{"compound": "FeP2O6", "space_group": "C2/c, No. 15", "method": "r2SCAN+U", "electron effective mass [m0]": 46.00}
{"compound": "Sc4HfPt5", "space_group": "P4/mmm, No. 123", "method": "DFT (r2SCAN)", "3d-projected electron count per Sc site in the occupied bands": 1.8, "normalized first moment of the occupied Sc 3d projected density of states about EF [eV]": -3.04, "5d-projected electron count per Hf site in the occupied bands": 2.9, "normalized first moment of the occupied Hf 5d projected density of states about EF [eV]": -3.74, "5d-projected electron count per Pt site in the occupied bands": 9.0, "normalized first moment of the occupied Pt 5d projected density of states about EF [eV]": -3.92}